Simulation summary

| Crystal | Space group | Method | Result |
|---|---|---|---|
| CH6ClNO | No. 57 | r²SCAN+rVV10 | magnitude of the Cl quadrupole coupling constant 7.21 MHz; maximum chlorine nuclear quadrupole resonance (NQR) frequency 3.62 MHz |
| Al2Cr3CuSe8 | No. 160 | DFT (r2SCAN) | magnitude of the Cr quadrupole coupling constant 2.30 MHz; maximum chromium nuclear quadrupole resonance (NQR) frequency 1.32 MHz |
| GaInPd2 | No. 123 | DFT (r2SCAN) | magnitude of the In quadrupole coupling constant 64.9 MHz; maximum indium nuclear quadrupole resonance (NQR) frequency 10.8 MHz; zz component of the Ga electric-field-gradient tensor in its principal axis system 1.03 ×10²¹ V/m²; electric field gradient asymmetry η at the gallium nucleus 0.00; magnitude of the Ga quadrupole coupling constant 4.25 MHz; maximum gallium nuclear quadrupole resonance (NQR) frequency 2.13 MHz |
| CeCu2P2Rb | No. 164 | DFT (r2SCAN) | magnitude of the Cu quadrupole coupling constant 55.4 MHz; maximum copper nuclear quadrupole resonance (NQR) frequency 27.7 MHz; zz component of the P electric-field-gradient tensor in its principal axis system -1.92 ×10²¹ V/m²; electric field gradient asymmetry η at the phosphorus nucleus 0.00 |
| wolframite indium niobate | - | DFT (r2SCAN) | magnitude of the Nb quadrupole coupling constant 44.1 MHz; maximum niobium nuclear quadrupole resonance (NQR) frequency 7.19 MHz |
| C5H11NO | No. 14 | r²SCAN+rVV10 | magnitude of the N quadrupole coupling constant 2.89 MHz; maximum nitrogen nuclear quadrupole resonance (NQR) frequency 2.42 MHz |
| CaHfNa2S4 | No. 10 | DFT (r2SCAN) | magnitude of the Hf quadrupole coupling constant 1463 MHz; maximum hafnium nuclear quadrupole resonance (NQR) frequency 311 MHz |
| SrCoWO6 | C2 | r²SCAN+U | magnitude of the Co quadrupole coupling constant 155 MHz; maximum cobalt nuclear quadrupole resonance (NQR) frequency 33.0 MHz; zz component of the W electric-field-gradient tensor in its principal axis system 13.3 ×10²¹ V/m²; electric field gradient asymmetry η at the tungsten nucleus 0.08 |